With DFT (r2SCAN), we obtain for VTiSi [F4̄3m] (remark: doubtful) a unit-cell volume (12 atoms) of 218.6 Å³.

With PBE+U, we obtain for BaDyFe₄O₇ [P2₁] a unit-cell volume of 374.4 Å³ and a number of formula units Z of 2.

Calculations on Zn₇Al₅ [C2/m] with DFT (r2SCAN) yield a unit-cell volume (24 atoms) of 383.3 Å³.

With r²SCAN+rVV10, we obtain for K2InPuCl8 [P2/m] a unit-cell volume (12 atoms) of 364.2 Å³.

Calculations on MgCd₄HgSe₄S₂ [Cm] with AM05 yield a unit-cell volume of 656.2 Å³, a number of formula units Z of 2 and a volume per atom of 27.34 Å³.

With DFT (r2SCAN), we obtain for La₂Ga₃Si [Fmmm] a unit-cell volume (Z = 8) of 1111 Å³.

Calculations on inverse Heusler Fe₂RhSi with DFT (PBE) yield a unit-cell volume (16 atoms) of 195.0 Å³.

With DFT (PBEsol), we obtain for LaY₂Cd [P4/mmm] a unit-cell volume of 115.4 Å³ and a number of atoms in the cell of 4.

Calculations on Zr₂WRh [P4/mmm] with rSCAN yield a unit-cell volume of 72.32 Å³ and a number of formula units Z of 1.

Calculations on Sr₂AlSbO₆ [Fm3̄m] with r²SCAN+rVV10 yield a unit-cell volume (40 atoms) of 465.6 Å³.

Calculations on ordered InP₀.₅As₀.₅ [P4̄m2] with DFT-LDA yield a unit-cell volume (4 atoms) of 103.4 Å³.

With DFT (r2SCAN), we obtain for KW₃S₃ [P6₃/m] a unit-cell volume (Z = 2) of 303.5 Å³ and a volume per atom of 21.68 Å³.

Calculations on PbSnS₂ [Pmc2₁] with MACE-MPA-0 (machine-learned potential) yield a unit-cell volume (Z = 2) of 214.4 Å³.

With DFT (r2SCAN), we obtain for LiMo₂S₄ [I4₁22] a unit-cell volume (Z = 4) of 525.6 Å³.

With DFT (r2SCAN), we obtain for Ni₂AgCuIn₂ [P3m1] a unit-cell volume (Z = 1) of 90.67 Å³.

Calculations on Ti [Cccm] with r²SCAN+SOC yield a unit-cell volume of 206.4 Å³ and a number of atoms in the cell of 12.